DFT results

With LAK, we obtain for CaB3O3(OH)5·4H2O in P21/c a V/N of 8.3 Å³/atom.
Calculations on ZnVO3 in Cmcm with r2SCAN+U yield a bulk modulus B of 134 GPa.
With r²SCAN, we obtain for WNi7 in P-6m2 a formation enthalpy of 0.04 eV per atom.
With r²SCAN, we obtain for Mg6SeTe5 in C2/m, #12 (-3.6% uniaxial strain along [010], other dimensions held) an effective mass of electrons of 0.24 m_e.
With r2SCAN + spin-orbit coupling, we obtain for electron transport in Ga2Th in P6/mmm, #191 (remark: The undoped crystal's own electrons and holes change the coefficient by 10 μV/K or more up to 10²¹ per cm³ at 300 K, up to 10²¹ at 600 K and up to 10²¹ at 900 K, and the second set's often at heavier doping and lower temperature too. Those values hang on the overlap, and on giving electrons and holes the same relaxation time. r2SCAN can close a real gap) an absolute Seebeck coefficient S(T = 600 K) at doping level N = 1e+18 cm⁻³ of -55 μV K⁻¹, an absolute Seebeck coefficient S(T = 600 K) at doping level N = 1e+19 cm⁻³ of -55 μV K⁻¹, an absolute Seebeck coefficient S(T = 600 K) at doping level N = 1e+20 cm⁻³ of -56 μV K⁻¹ and an absolute Seebeck coefficient S(T = 600 K) at doping level N = 1e+21 cm⁻³ of -52 μV K⁻¹.
Calculations on CdCs2F5 in P4/mmm, #123 with r²SCAN yield a formation enthalpy of -2.44 eV per atom.
With HSE, we obtain for the point defect Cl_S in orthorhombic antimony sulfide (site 4c at 0.38 0.25 0.56) a transition level (+/−) above E_v of 1.49 eV and a transition level (+/−) below E_c of 0.35 eV.
With HSE, we obtain for NaLiInF5 in C2/c a calculated lowest direct bandgap of 7.36 eV and a calculated band gap with SOC of 7.27 eV.
Calculations on Na3(H2SO4)(HSO4)3 in P1 with r²SCAN yield an effective mass of electrons of 0.56 m_e.
With r2SCAN+rVV10, we obtain for trigonal Te(10-10) on a M-GdNbO4(010) substrate a work of separation per unit area of 0.257 J/m², a minimum atom–atom distance between film and substrate of 2.82 Å and an interface dipole Δ of -0.0615 eV.
Calculations on Zr2BiAs in P63/mmc with r²SCAN yield a bulk modulus B of 107 GPa.
Calculations on the point defect Ge_Zn in melilite-type Ba2Ge2O7Zn with HSE (remark: further charges may be stable) yield a transition level (2+/0) above E_v of 3.55 eV and a transition level (2+/0) below E_c of 1.49 eV.
Calculations on BaCoP2O7 in P-1 (at 600 K) with r2SCAN+U yield a lattice heat conductivity of 1.2 W m⁻¹ K⁻¹, a κ_lat without phonon-isotope scattering of 1.2 W m⁻¹ K⁻¹, a lattice thermal conductivity at a grain size of 100 nm of 1.1 W m⁻¹ K⁻¹, a thermal diffusivity due to phonons of 0.43 mm²/s, a constant-volume volumetric heat capacity ρc_v of 2.74 MJ/(m³ K) and a heat-capacity-weighted anharmonic phonon linewidth as a percentage of frequency of 5.5.
With r²SCAN, we obtain for Fe2HfSc in P4/mmm, #123 a Sc-site V_zz of 1.55 ×10²¹ V/m², an asymmetry parameter η of the Sc EFG tensor of 0.78, a Sc quadrupolar coupling magnitude of 8.25 MHz, a highest nuclear quadrupole resonance frequency of scandium of 1.65 MHz, a Hf-site V_zz of -14.2 ×10²¹ V/m² and an asymmetry parameter η of the Hf EFG tensor of 0.48.
With r²SCAN, we obtain for WMo3 in Cmmm a shear modulus of 136 GPa, a Young modulus of 352 GPa, a Poisson ratio (ν) of 0.29, a mass density of 12.5 g/cm³, an inverse volume compressibility of 284 GPa and an A^U of 0.16.
With r²SCAN, we obtain for Ag2CuIn2 in C2/c, #15 a CIELAB lightness of 92, a CIELAB red-green coordinate a* of -1, a CIE b* of 1 and a colour coordinate C* (CIELAB) of 2.